1. Pb$_2$RbCsBr$_6$ in I$\bar{4}$2m, No. 121: r²SCAN+rVV10 conventional cell volume 775.6 Å³, number of formula units Z 2
2. ScHf in Cmmm, No. 65: PET-OMat-S (machine-learned potential) conventional cell volume 92.48 Å³, number of atoms in the cell 4
3. VSnSe$_2$ in R$\bar{3}$m, No. 166: r2SCAN meta-GGA conventional cell volume (hexagonal axes, 12 atoms) 280.6 Å³, volume per atom 23.38 Å³
4. Ni$_2$Ge in P6$_3$/mmc, No. 194: r2SCAN meta-GGA conventional cell volume (Z = 2) 69.08 Å³
5. SnAgLi$_2$ in F$\bar{4}$3m, No. 216: DFT (PBE) conventional cell volume 286.3 Å³, number of atoms in the cell 16
6. Al7P2AsSb4 in R3m: DFT (PBEsol) conventional cell volume (hexagonal axes, 42 atoms) 1080 Å³
7. CrRbCs$_2$O$_3$ in P2$_1$/c, No. 14: PBE+U conventional cell volume 657.2 Å³, number of formula units Z 4, volume per atom 23.47 Å³
8. Fe5NiTe6 in P-3m1: DFT (PBE) conventional cell volume 223.7 Å³, number of formula units Z 1
9. Li$_2$B$_{11}$C$_3$ in Pm, No. 6: r2SCAN meta-GGA conventional cell volume (Z = 1) 115.5 Å³, volume per atom 7.220 Å³
10. ZnMg$_3$Sr$_2$ in R$\bar{3}$m, No. 166: r2SCAN meta-GGA conventional cell volume (hexagonal axes, 18 atoms) 520.6 Å³, volume per atom 28.92 Å³
11. InNbTi$_2$ in Fm$\bar{3}$m, No. 225: r2SCAN meta-GGA conventional cell volume 289.8 Å³, number of formula units Z 4, volume per atom 18.11 Å³
12. Na$_3$Ba$_3$As$_2$Bi in P$\bar{6}$2m, No. 189: r2SCAN meta-GGA conventional cell volume 289.8 Å³, number of formula units Z 1